DFT results

ordered ZnSe0.5S0.5 (P-4m2, no. 115), 3:3 superlattice
functional: r2SCAN meta-GGA
lattice thermal conductivity κ_⊥ (normal to c) at room temperature: 15.64 W m-1 K-1
c-axis phonon thermal conductivity κ_ph at room temperature: 11.99 W m-1 K-1
isotopically pure lattice thermal conductivity κ_pure at room temperature, averaged over x, y and z: 15.05 W m-1 K-1